Calculated properties

When Ir5Sc2SiB2 (100) (P4/mbm, #127) (B-terminated, with Ir beneath and, on the other side, Sc-terminated, with Ir beneath) is calculated with r2SCAN meta-GGA, the mean surface energy is 2.53 J/m² and the mean tensile surface stress averaged over directions is 3.3 N/m.

We ran r2SCAN+rVV10 with HSE06 band edges on Co_Y in BaYAgTe3 (barium yttrium silver telluride) (Cmcm, #63) (remark: further charges may be stable) and found that its unpaired electrons (charge -1) is 3 and its unpaired electrons (charge -2) is 2.

When Mn5Al2B2 (manganese aluminum boride) (Cmce, #64) is calculated with PBEsol+DMFT at 600 K with a fixed double counting, the magnetic ions' share of the states at the poorer edge of the gap by DMFT, taken as 0 if there is no gap or a wide band sets it is 0.00 % and the mean lasting moment of the Mn atoms by DMFT is 1.53 μB.

We ran r2SCAN meta-GGA on intermetallic ScZrZn (I4mm, #107) and found that its quadrupole coupling size (Zr) is 3.04 MHz, its highest NQR line (Zr) is 0.912 MHz, its field gradient Vzz (Zn) is -3.02 ×10²¹ V/m², its field gradient's asymmetry (Zn) is 0.00, its quadrupole coupling size (Zn) is 8.91 MHz and its highest NQR line (Zn) is 2.67 MHz.

We ran r2SCAN meta-GGA on SrIn2PbCl6 (strontium indium lead chloride) (R3, #146) and found that its lowest optical phonon at the zone centre (negative if imaginary) is 33.58 cm⁻¹, its mean electronic relative permittivity is 3.433, its long-wavelength refractive index (mean over directions) is 1.853 and its birefringence (extraordinary less ordinary index) is -0.025.

We ran r2SCAN+rVV10 on Re2KO4F7 (P2/c, #13) and found that its electrons per atom (filled shells, F 2p) is 5.5 and its band centre from the valence band top (filled shells, F 2p) is -2.64 eV.

We ran r2SCAN meta-GGA on Y3PdSn3Ge2 (yttrium palladium tin germanide) (P-62m, #189) and found that its permittivity at 633 nm (ε1) is -2.7 and its permittivity at 633 nm (ε2) is 24.

We ran r2SCAN+rVV10 on UTl2Cl4F2 (C2/m, #12) and found that its nearest neighbours (U–F) is 2.07 Å, its nearest neighbours (U–Cl) is 2.68 Å and its nearest neighbours (Tl–F) is 2.88 Å.